Simulation summary

Ca3GaGe3 in Imm2 was studied in DFT-r2SCAN, where its volume-specific absorption cross-section σ_abs/V of a small sphere in H₂O (400–700 nm) equals 9.9 μm²/μm³ and its volume-specific absorption cross-section σ_abs/V of a small sphere in H₂O (700–1350 nm) equals 9.1 μm²/μm³. CaGaBi2 in No. 123 was studied in r2SCAN+rVV10, where its volume-specific absorption cross-section σ_abs/V of a small sphere in H₂O (400–700 nm) equals 13 μm²/μm³ and its volume-specific absorption cross-section σ_abs/V of a small sphere in H₂O (700–1350 nm) equals 2.3 μm²/μm³.